DFT results

- wurtzite ZnSe (space group P63mc), Cu on Zn's site: r²SCAN with HSE06 band edges (remark: further charges may be stable) zero phonon line (electron capture at charge 0) 1.35 eV, relaxation energy (electron capture at charge 0) 0.20 eV, mean phonon energy (electron capture at charge 0) 21 meV, lower bound on the Huang Rhys factor (electron capture at charge 0) 9.1, classical barrier to nonradiative capture (electron capture at charge 0) 1.72 eV, emission peak if radiative (electron capture at charge 0) 1.16 eV
- Au2O3 (space group Fdd2), C on O's site, site 16b at 0.02 0.33 0.13: r²SCAN with HSE06 band edges (remark: further charges may be stable) zero phonon line (hole capture at charge -1) 2.07 eV, relaxation energy (hole capture at charge -1) 0.21 eV, mean phonon energy (hole capture at charge -1) 59 meV, lower bound on the Huang Rhys factor (hole capture at charge -1) 3.6, classical barrier to nonradiative capture (hole capture at charge -1) 4.07 eV, emission peak if radiative (hole capture at charge -1) 1.86 eV
- monoclinic KS2O3 (space group Cc), substitutional F on the O site (FO), 4a (0.12, 0.06, 0.44): r²SCAN with HSE06 band edges zero phonon line (hole capture at charge -1) 2.58 eV, relaxation energy (hole capture at charge -1) 1.25 eV, mean phonon energy (hole capture at charge -1) 41 meV, lower bound on the Huang Rhys factor (hole capture at charge -1) 30.4, classical barrier to nonradiative capture (hole capture at charge -1) 0.36 eV, emission peak if radiative (hole capture at charge -1) 1.33 eV
- α-BeI2, substitutional Te on the I site (TeI): r²SCAN+rVV10 with HSE06 band edges zero phonon line (electron capture at charge 0) 2.61 eV, relaxation energy (electron capture at charge 0) 0.43 eV, mean phonon energy (electron capture at charge 0) 43 meV, classical barrier to nonradiative capture (electron capture at charge 0) 2.79 eV, emission peak if radiative (electron capture at charge 0) 2.18 eV, emission width at 300 K (electron capture at charge 0) 0.39 eV
- orthorhombic AlNaSiO4 (space group Pca21), Al antisite on the Na site (AlNa), 4a (0.02, 0.05, 0): r²SCAN with HSE06 band edges (remark: further charges may be stable) zero phonon line (hole capture at charge +1) 4.37 eV, relaxation energy (hole capture at charge +1) 2.26 eV, mean phonon energy (hole capture at charge +1) 57 meV, lower bound on the Huang Rhys factor (hole capture at charge +1) 39.9, classical barrier to nonradiative capture (hole capture at charge +1) 0.49 eV, emission peak if radiative (hole capture at charge +1) 2.10 eV
- triclinic SnTiCa2Si2O10 (space group P-1), substitutional Li on the Ca site (LiCa): r²SCAN with HSE06 band edges zero phonon line (electron capture at charge 0) 3.53 eV, relaxation energy (electron capture at charge 0) 1.50 eV, mean phonon energy (electron capture at charge 0) 62 meV, lower bound on the Huang Rhys factor (electron capture at charge 0) 24.1, classical barrier to nonradiative capture (electron capture at charge 0) 0.69 eV, emission peak if radiative (electron capture at charge 0) 2.04 eV
- beta-V2O5, substitutional S on the O site (S_O), Wyck. 2e, frac. coords [0.68, 0.25, 0.0]: r²SCAN+rVV10 with HSE06 band edges (remark: further charges may be stable) zero phonon line (hole capture at charge +1) 2.19 eV, relaxation energy (hole capture at charge +1) 0.65 eV, mean phonon energy (hole capture at charge +1) 68 meV, classical barrier to nonradiative capture (hole capture at charge +1) 0.91 eV, emission peak if radiative (hole capture at charge +1) 1.54 eV, emission width at 300 K (hole capture at charge +1) 0.53 eV
- HoCuS2 (space group Pnma), interstitial Ho: r²SCAN with HSE06 band edges zero phonon line (hole capture at charge +2) 1.66 eV, relaxation energy (hole capture at charge +2) 0.37 eV, mean phonon energy (hole capture at charge +2) 23 meV, lower bound on the Huang Rhys factor (hole capture at charge +2) 16.5, classical barrier to nonradiative capture (hole capture at charge +2) 1.11 eV, emission peak if radiative (hole capture at charge +2) 1.28 eV
- orthorhombic Bi2MgBa2 (space group Cmc21), substitutional vanadium on the Mg site: r²SCAN+rVV10 with HSE06 band edges zero phonon line (electron capture at charge +1) 0.77 eV, relaxation energy (electron capture at charge +1) 0.22 eV, mean phonon energy (electron capture at charge +1) 13 meV, lower bound on the Huang Rhys factor (electron capture at charge +1) 16.4, classical barrier to nonradiative capture (electron capture at charge +1) 0.35 eV, emission peak if radiative (electron capture at charge +1) 0.55 eV
- monoclinic Ga2Ba4O7 (space group P21/c), substitutional N on the O site (NO), 2a (0, 0, 0): r²SCAN with HSE06 band edges zero phonon line (electron capture at charge 0) 2.88 eV, relaxation energy (electron capture at charge 0) 1.07 eV, mean phonon energy (electron capture at charge 0) 46 meV, lower bound on the Huang Rhys factor (electron capture at charge 0) 23.3, emission peak if radiative (electron capture at charge 0) 1.81 eV
- YSc3O6 (space group P21/m), Sc vacancy, site 2e at 0.45 0.25 0.33: r²SCAN with HSE06 band edges (remark: further charges may be stable) zero phonon line (electron capture at charge -2) 2.93 eV, relaxation energy (electron capture at charge -2) 1.12 eV, mean phonon energy (electron capture at charge -2) 59 meV, lower bound on the Huang Rhys factor (electron capture at charge -2) 19.1, classical barrier to nonradiative capture (electron capture at charge -2) 0.73 eV, emission peak if radiative (electron capture at charge -2) 1.81 eV
- Ag2InAlSe4 (space group I-4), Cr on In's site: r²SCAN+rVV10 with HSE06 band edges zero phonon line (electron capture at charge +1) 1.11 eV, relaxation energy (electron capture at charge +1) 0.24 eV, mean phonon energy (electron capture at charge +1) 25 meV, lower bound on the Huang Rhys factor (electron capture at charge +1) 9.8, classical barrier to nonradiative capture (electron capture at charge +1) 0.80 eV, emission peak if radiative (electron capture at charge +1) 0.87 eV